Simulation summary

## TlNpI<sub>6</sub> (#12)
r2SCAN+rVV10 results
energy above hull: 109 meV/atom
cohesive energy: 2.79 eV/atom
density: 5.61 g/cm³